compound; space group; system; functional; remark; result
YSeO3F; P21/m; ε = +1.5% along [100], all other strain components zero; r²SCAN+D3(BJ)-ATM; -; "lowest zone-centre optic mode frequency (negative when imaginary) 48.56 cm^-1; orientationally averaged electronic relative permittivity εr,∞ 2.811; orientationally averaged refractive index in the long-wavelength limit 1.677"
C6H18N2O10Te2V2; P21/c; -; r²SCAN+U+rVV10; -; "m*_DOS,h 7.9 m_0; effective valence band density of states (300 K) 5.6e+20 cm^-3; ΔE(VB1–VB2) 0.00 eV"
platinum(IV) fluoride; Fdd2; -; DFT (r2SCAN); signs depend on the cell's orientation; "clamped-ion electro-optic coefficient r51 5.07 pm/V; clamped-ion electro-optic coefficient r13 3.83 pm/V; clamped-ion electro-optic coefficient r42 4.12 pm/V; clamped-ion electro-optic coefficient r23 3.11 pm/V; clamped-ion electro-optic coefficient r33 -0.38 pm/V"
NiRh2InC; P4/mmm; -; DFT (r2SCAN); -; "ε2^inter(3 eV) 11; ε2^inter(5 eV) 11"